compound, symmetry, theory, wavelength of the reflectance dip [nm], dip reflectance [%]
tetragonal Y₅InTe₄ (yttrium indium telluride), I4/m, r²SCAN+rVV10, 400, 27
cubic GdMgAg₂ intermetallic, Fm3̄m, r²SCAN, 390, 33
Mg3Sc2TaN6, C2/m, r²SCAN, 720, 8
orthorhombic Y₂Ir₂Al intermetallic, Immm, r²SCAN, 490, 39
tetragonal NbVRu intermetallic, P4/nmm, r²SCAN, 660, 56
hexagonal Mg₂IrIn intermetallic, P6₃/mmc, r²SCAN, 700, 49
tetragonal Hf₂Pd₃Au intermetallic, P4mm, r²SCAN, 640, 33
tetragonal La₂Pt₃CuP₄ (lanthanum platinum copper phosphide), P4̄m2, r²SCAN, 570, 39